Crystal; Symmetry; Functional; Result
FrLaF4; Pnma, orthorhombic; r²SCAN; "lattice vibrational entropy at 50 K 26.4 J/(mol K); lattice vibrational entropy at 100 K 70.2 J/(mol K); lattice vibrational entropy at 200 K 144.6 J/(mol K); lattice vibrational entropy at 298 K 197.4 J/(mol K); lattice vibrational entropy at 600 K 297.0 J/(mol K); lattice vibrational entropy at 1000 K 372.6 J/(mol K)"
HfInGa2; I4/mmm, tetragonal; PET-MAD, harmonic, on a structure that the potential relaxed and DFT didn't; "first phononic band gap edge ratio from a machine-learned interatomic potential (upper/lower, 1 when there is no gap) 1; zero-point vibrational energy (ZPVE) from a machine-learning interatomic potential 22.8 meV atom⁻¹; MLIP vibrational entropy S_vib at 298 K 161.2 J/(mol K)"
SrZn2Sn2; C2/m, monoclinic; r²SCAN; "energy above the convex hull 7 meV atom⁻¹; cohesive energy Ec 2.65 eV atom⁻¹; N(EF) 0.08 per eV per atom; bare electronic specific heat coefficient γ 0.90 mJ/(mol K²); calculated density 6.17 g/cm^3; E_form (SOC) -0.394 eV atom⁻¹"
tetragonal PtO; -; PET-OMAD-S (machine-learned potential); "linear CTE α_avg (300 K) 5.237 ×10⁻⁶ K⁻¹; Grüneisen γ(300 K) 1.201; isobaric heat capacity at 300 K 38.30 J/(mol K); S(298.15 K) 43.92 J/(mol K)"